Simulation summary

At the r2SCAN meta-GGA level, C4H14Cl2NO8Sm (space group No. 4) (remark: signs depend on the cell's orientation) shows a frequency-doubling coefficient d16 of -0.35 pm/V, a frequency-doubling coefficient d22 of 0.33 pm/V, a frequency-doubling coefficient d23 of 0.29 pm/V and a frequency-doubling coefficient d14 of -0.20 pm/V.
At the r2SCAN meta-GGA level, Ta3SBr7 (space group No. 8) (remark: signs depend on the cell's orientation) shows a frequency-doubling coefficient d33 of 66.2 pm/V, a frequency-doubling coefficient d31 of -13.1 pm/V, a frequency-doubling coefficient d11 of -11.0 pm/V, a frequency-doubling coefficient d13 of -6.09 pm/V, a frequency-doubling coefficient d12 of -3.38 pm/V and a frequency-doubling coefficient d32 of 0.44 pm/V.
According to r2SCAN meta-GGA, Y6ZnGe2S14 (space group No. 143) (remark: signs depend on the cell's orientation) has a frequency-doubling coefficient d33 of -2.02 pm/V, a frequency-doubling coefficient d22 of -1.45 pm/V, a frequency-doubling coefficient d11 of 0.34 pm/V and a frequency-doubling coefficient d31 of -0.28 pm/V.
At the r2SCAN meta-GGA level, NaGaSiO4 (space group No. 173) (remark: signs depend on the cell's orientation) shows a frequency-doubling coefficient d33 of 0.27 pm/V and a frequency-doubling coefficient d31 of 0.02 pm/V.
At the r2SCAN meta-GGA level, Sn2B2O5 (space group No. 1) (remark: signs depend on the cell's orientation) shows a frequency-doubling coefficient d14 of 0.57 pm/V, a frequency-doubling coefficient d32 of 0.57 pm/V, a frequency-doubling coefficient d23 of -0.44 pm/V and a frequency-doubling coefficient d31 of 0.29 pm/V.
At the r2SCAN meta-GGA level, CdZnTeSe (space group No. 24) (remark: signs depend on the cell's orientation) shows a frequency-doubling coefficient d14 of -41.8 pm/V.
At the r2SCAN meta-GGA level, Bi2(CO3)3 (space group No. 199) (remark: signs depend on the cell's orientation) shows a frequency-doubling coefficient d14 of 1.70 pm/V.